compound	symmetry	experimental value	theory	remark	result
HfTi₂B₆	R3̄m	-	r2SCAN	-	mass per unit volume 6.94 g cm⁻³; atomization energy per atom 6.95 eV per atom; electronic density of states at the Fermi level N(EF) 0.115 per eV per atom
Ca2PdZrO6	P4/mmm	-	r2SCAN	-	mass per unit volume 5.19 g cm⁻³; E_hull (compound itself excluded from the hull) 302 meV per atom; atomization energy per atom 5.44 eV per atom; electronic density of states at the Fermi level N(EF) 0.42 per eV per atom
non-crystalline ZnO-In₂O₃-MgO (molar ratio 61.1:19.8:19.2)	-	-	r2SCAN+rVV10	a learned potential made the glass	mass density ρm 5.654 g cm⁻³; modulus of elasticity 100.848 GPa; average number of nearest neighbors per cation 4.659; mean nearest-neighbour bond distance 2.056 Å; ΔE_form -1.800 eV per atom
Ta₅Nb₃C₄	P3m1	-	r2SCAN	-	mass per unit volume 12.24 g cm⁻³; E_hull (compound itself excluded from the hull) 2 meV per atom; atomization energy per atom 8.12 eV per atom; electronic density of states at the Fermi level N(EF) 0.22 per eV per atom
Zn₂GaBiO₆	R3	-	PBEsol	-	mass per unit volume 7.556 g cm⁻³; average nearest-neighbor distance 1.993 Å; a-axis lattice constant 5.258 Å; c-axis length 13.92 Å; mean distance d_avg of the 6 nearest atoms from the Zn site 2.137 Å
Y₂Bi₂O₇	Fd3̄m	-	r2SCAN	-	mass per unit volume 7.42 g cm⁻³
non-crystalline S₄₀Sb₆₀	-	-	r2SCAN+rVV10	a learned potential made the glass	dens. 4.92 g cm⁻³
CaSO₄	P3₁21	CaSO4 (Cmcm): cohesive energy 2887.8 kJ/mol, or 4.9883 eV per atom (298.15 K, enthalpy of atomisation at 298 K); CaSO4 (anhydrite, Cmcm): density 2.98 g/cm³ (specific gravity)	r2SCAN	-	mass per unit volume 3.01 g cm⁻³; E_hull (compound itself excluded from the hull) 41 meV per atom; atomization energy per atom 5.08 eV per atom
CsBrF2	P63/mmc	-	HSE06	-	mass per unit volume 3.233 g cm⁻³; average nearest-neighbor distance 2.232 Å; a-axis lattice constant 4.906 Å; c-axis length 12.36 Å; mean distance d_avg of the 2 nearest atoms from the Br site 1.959 Å
TiW₂C	P4/nmm	-	PBEsol	-	mass per unit volume 13.46 g cm⁻³; electronic density of states at the Fermi level N(EF) 0.45 per eV per atom
CaHgSe2	R-3m	-	r2SCAN	-	mass per unit volume 6.551 g cm⁻³; average nearest-neighbor distance 2.920 Å; a-axis lattice constant 4.197 Å; c-axis length 19.87 Å; mean distance d_avg of the 6 nearest atoms from the Hg site 2.904 Å
In₂Te₃Se₂	Cm	-	r2SCAN+rVV10	-	mass per unit volume 5.78 g cm⁻³; E_hull (compound itself excluded from the hull) 35 meV per atom; atomization energy per atom 2.99 eV per atom
amorphous Fe64B26Ni10	-	-	r2SCAN	a learned potential made the glass	dens. 7.36 g cm⁻³
Cs2Pb2Se3	P213	-	r2SCAN+rVV10	-	mass per unit volume 5.97 g cm⁻³; atomization energy per atom 3.28 eV per atom
MgZr₄O₉	C2/m	-	r2SCAN	-	mass per unit volume 5.36 g cm⁻³; E_hull (compound itself excluded from the hull) 64 meV per atom; atomization energy per atom 7.14 eV per atom
PtAlNbO₆	P1̄	-	r2SCAN	-	mass per unit volume 7.38 g cm⁻³; E_hull (compound itself excluded from the hull) 15 meV per atom; atomization energy per atom 5.89 eV per atom
amorphous Al65Si35 oxynitride with 20% N	-	-	r2SCAN+rVV10	a learned potential made the glass	mass density ρm 3.001 g cm⁻³; modulus of elasticity 149.157 GPa; average number of nearest neighbors per cation 4.373; mean nearest-neighbour bond distance 1.786 Å; ΔE_form -2.694 eV per atom
amorphous Si79Zr21 oxynitride with 56% N	-	-	r2SCAN+rVV10	a learned potential made the glass	mass density ρm 3.461 g cm⁻³; modulus of elasticity 160.055 GPa; average number of nearest neighbors per cation 4.370; mean nearest-neighbour bond distance 1.830 Å; ΔE_form -1.962 eV per atom
Cu₃Co₉O₁₆	P4̄m2	-	r2SCAN+U	-	mass per unit volume 6.23 g cm⁻³; E_hull (compound itself excluded from the hull) 6 meV per atom
Zn₂NiSeO₆	C2/c	-	r2SCAN+U	-	mass per unit volume 5.75 g cm⁻³; E_hull (compound itself excluded from the hull) 35 meV per atom
CaFeBN	P4/nmm	-	r2SCAN	-	mass per unit volume 4.14 g cm⁻³
chalcopyrite BeGeP₂	-	-	r2SCAN	-	mass per unit volume 3.41 g cm⁻³; E_hull (compound itself excluded from the hull) -41 meV per atom; atomization energy per atom 3.95 eV per atom
Ag2CdTiTe4	I-42m	-	r2SCAN	-	mass per unit volume 5.67 g cm⁻³; E_hull (compound itself excluded from the hull) 83 meV per atom; atomization energy per atom 2.98 eV per atom
FeGe₂	Pmmm	FeGe2 (tetragonal, I4/mcm): density 7.7 g/cm³	r2SCAN	-	mass per unit volume 7.29 g cm⁻³; atomization energy per atom 4.00 eV per atom; electronic density of states at the Fermi level N(EF) 0.32 per eV per atom
non-crystalline Hf₀.₆La₀.₄O₁.₄₇N₀.₂₂	-	-	r2SCAN+rVV10	a learned potential made the glass	mass density ρm 8.178 g cm⁻³; modulus of elasticity 116.617 GPa; average number of nearest neighbors per cation 6.400; mean nearest-neighbour bond distance 2.278 Å; ΔE_form -3.470 eV per atom
amorphous Zr50Co36Ni14	-	-	r2SCAN	a learned potential made the glass	mass density ρm 7.583 g cm⁻³; mean coordination number (MCN) 12.16; mean nearest-neighbour bond distance 2.870 Å; ΔE_form -0.158 eV per atom
Pb₆SiO₈	F4̄3m	-	r2SCAN+rVV10	-	mass per unit volume 7.91 g cm⁻³; E_hull (compound itself excluded from the hull) 33 meV per atom; atomization energy per atom 4.70 eV per atom
CsRb₂I₂	P4/nmm	-	rev-vdW-DF2	-	mass per unit volume 3.01 g cm⁻³; electronic density of states at the Fermi level N(EF) 0.233 per eV per atom
MoCd₇Sn₈Sb₈As₈	P1	-	r2SCANh	-	mass per unit volume 5.72 g cm⁻³; E_hull (compound itself excluded from the hull) 91 meV per atom
SrCuZn₂	Cmcm	-	r2SCAN	-	mass per unit volume 5.65 g cm⁻³; E_hull (compound itself excluded from the hull) 2 meV per atom; atomization energy per atom 2.37 eV per atom; electronic density of states at the Fermi level N(EF) 0.46 per eV per atom
SnS₂	P4₂/nmc	SnS2 (P-3m1): cohesive energy 3.49 eV per atom (heats of formation); SnS2 (berndtite, P-3m1): density 4.5 g/cm³ (synthetic)	r2SCAN+rVV10	-	mass per unit volume 3.92 g cm⁻³; E_hull (compound itself excluded from the hull) 107 meV per atom; atomization energy per atom 3.62 eV per atom
non-crystalline Al₂O₃-CaO (molar ratio 34.2:65.8)	-	-	r2SCAN+rVV10	a learned potential made the glass	dens. 2.93 g cm⁻³